First-principles data

compound & space group & method & remark & formation enthalpy [eV per atom] \\
\hline
Ba3SnN & P63/mmc & DFT-r2SCAN & - & -0.73 \\
cubic Na$_{3}$SbS$_{4}$ & - & DFT-r2SCAN & - & -0.94 \\
Ga$_{2}$Sr & No. 191 & DFT-r2SCAN & - & -0.60 \\
LaHfP2 & R-3m & DFT-r2SCAN & - & -1.60 \\
ordered W$_{0.5}$Mo$_{0.5}$Ge$_{0.5}$Si$_{0.5}$ & No. 25 & DFT (LDA) & - & -0.12 \\
NbMnSr$_{2}$O$_{6}$ & No. 139 & DFT-r2SCAN & - & -2.96 \\
Mo2ReB3 & Cmcm & DFT-PBE & - & -0.37 \\
Li2CaNH & P3m1 & DFT-r2SCAN & - & -0.61 \\
Ni$_{2}$BaAs$_{4}$ & No. 71 & DFT-r2SCAN & - & -0.55 \\
Ga$_{2}$Al$_{2}$La & No. 164 & rSCAN & doubtful: it includes the strain energy of another functional's geometry & -0.42 \\
Be$_{4}$Os$_{6}$Si$_{5}$ & No. 69 & DFT-r2SCAN & - & -0.41 \\
MnNaF$_{4}$ & No. 109 & DFT-r2SCAN & - & -2.94 \\